PdP₂ (palladium diphosphide) (space group C2/c) / DFT (r2SCAN) / cell volume: 202.0 Å³ / number of atoms in the cell: 12 / volume per atom: 16.83 Å³
CeBaN₂ (space group P6₃/mmc) / DFT (r2SCAN) / cell volume (8 atoms): 147.4 Å³
K₂As₂P (space group Fmmm) / r2SCAN+rVV10 / cell volume (40 atoms): 1196 Å³
Ba2TiSnO6 (space group Fm-3m) / DFT-PBE / cell volume: 555.4 Å³ / number of atoms in the cell: 40
Ag₃Co₃W₂ (space group Amm2) / EAM (force field) / cell volume: 236.8 Å³ / number of formula units Z: 2
2H-zinc selenide / DFT-PBEsol / cell volume (Z = 2): 89.29 Å³
Zn₆Mg₇ (space group P6/mmm) / DFT (r2SCAN) / cell volume: 236.3 Å³ / number of atoms in the cell: 13 / volume per atom: 18.18 Å³
AlCu₂Pt (space group Fm-3m) / PET-OMAD-S (machine-learned potential) / cell volume: 206.9 Å³ / number of atoms in the cell: 16
LaS₂ (lanthanum disulfide) (space group Pnma) / hybrid DFT (HSE06) / cell volume (24 atoms): 553.5 Å³ / volume per atom: 23.06 Å³
Hg₂PBr (space group R3m) / SevenNet-l3i5 (machine-learned potential) / cell volume (hexagonal axes, Z = 3): 388.8 Å³ / volume per atom: 32.40 Å³
zinc blende SiGe / DFT (LDA) / cell volume: 164.7 Å³ / number of formula units Z: 4
WLi₄O₄ (space group I4/m) / MACE-MPA-0 (machine-learned potential) (remark: doubtful: it relaxed to a cell whose proportions differ from the given one's by over 8%) / cell volume: 207.7 Å³ / number of atoms in the cell: 18
CaF₂ (calcium fluoride) (space group P4₂/mnm) / DFT-PBEsol / cell volume (Z = 2): 94.04 Å³ / volume per atom: 15.67 Å³
BiAu₃ (space group Pmmn) / DFT-PBEsol / cell volume (8 atoms): 162.4 Å³ / volume per atom: 20.31 Å³
Be₄CdS₂Se₃ (space group I-4m2) / PET-OMat-S (machine-learned potential) / cell volume (20 atoms): 363.6 Å³ / volume per atom: 18.18 Å³
AgCuLaGe₂ (space group I-4m2) / DFT (r2SCAN) / cell volume: 195.8 Å³ / number of formula units Z: 2
Cs₂SF₂Br₄ (space group I4/mmm) / hybrid DFT (HSE06) / cell volume: 605.5 Å³ / number of atoms in the cell: 18
AsVO₄ (space group I4₁/a) / SCAN / cell volume (24 atoms): 255.8 Å³
In₄PdCe (space group Cmcm) / DFT-PBEsol / cell volume (24 atoms): 544.3 Å³
MgBeSe2 (space group I-42d) / r2SCAN+D3(BJ)-ATM / cell volume (Z = 4): 336.9 Å³ / volume per atom: 21.06 Å³
NOBr (nitrosyl bromide) (space group Pnma) / r2SCAN+D4 / cell volume (12 atoms): 247.1 Å³ / volume per atom: 20.59 Å³
SnBi₂Te₄ (space group R-3m) / HSE06+D3 / cell volume (hexagonal axes): 670.5 Å³ / number of formula units Z: 3
CaCu2O2 (space group I41/amd) / DFT (r2SCAN) / cell volume: 261.2 Å³ / number of formula units Z: 4
CrTeBr (space group P3m1) / r2SCAN+rVV10 / cell volume: 79.77 Å³ / number of formula units Z: 1